Computed values

Calculations on Mg2ZrZn (No. 99) with r2SCAN meta-GGA yield a mean net atomic charge of Mg from Bader analysis of 0.86 e, a mean net atomic charge of Zr from Bader analysis of -0.09 e and a mean net atomic charge of Zn from Bader analysis of -1.63 e. With r2SCAN meta-GGA, we obtain for Cr2MnRu (No. 99) a mean net atomic charge of Cr from Bader analysis of 0.29 e, a mean net atomic charge of Mn from Bader analysis of 0.35 e and a mean net atomic charge of Ru from Bader analysis of -0.93 e. Calculations on MgHf2Ag (No. 99) with r2SCAN meta-GGA yield a mean net atomic charge of Mg from Bader analysis of 1.40 e and a mean net atomic charge of Ag from Bader analysis of -1.48 e. With r2SCAN+U, we obtain for MgMnF5 (No. 2) a mean net atomic charge of Mg from Bader analysis of 1.81 e, a mean net atomic charge of Mn from Bader analysis of 2.08 e and a mean net atomic charge of F from Bader analysis of -0.78 e. With r2SCAN+rVV10, we obtain for LaSb2 (Cmce) a mean net atomic charge of La from Bader analysis of 1.51 e and a mean net atomic charge of Sb from Bader analysis of -0.76 e. Calculations on Na2ThNpN4 (No. 10) with r2SCAN meta-GGA yield a mean net atomic charge of Na from Bader analysis of 0.84 e, a mean net atomic charge of Th from Bader analysis of 2.36 e, a mean net atomic charge of Np from Bader analysis of 2.29 e and a mean net atomic charge of N from Bader analysis of -1.58 e. With r2SCAN meta-GGA, we obtain for CoAu2Zn8 (Immm) a mean net atomic charge of Co from Bader analysis of -0.10 e, a mean net atomic charge of Au from Bader analysis of -0.99 e and a mean net atomic charge of Zn from Bader analysis of 0.26 e. With r2SCAN meta-GGA, we obtain for K2CuH2F8 (No. 14) a mean net atomic charge of K from Bader analysis of 0.92 e, a mean net atomic charge of Cu from Bader analysis of 1.83 e, a mean net atomic charge of H from Bader analysis of 0.75 e and a mean net atomic charge of F from Bader analysis of -0.65 e.